{"formula": "Ni4CoO8", "sg": "C2/m", "xc": "r2SCAN+U", "elastic constant (C46) [GPa]": -5.1}
{"formula": "spinel Er2MgSe4", "case": "erbium interstitial", "xc": "r2SCAN+rVV10 with HSE06 band edges", "remark": "further charges may be stable; 4f levels left out", "transition level above valence band (+3/+2) [eV]": 1.62, "transition level below conduction band (+3/+2) [eV]": 0.56, "transition level above valence band (+2/+1) [eV]": 2.07, "transition level below conduction band (+2/+1) [eV]": 0.12, "transition level above valence band (+1/0) [eV]": 2.15, "transition level below conduction band (+1/0) [eV]": 0.03}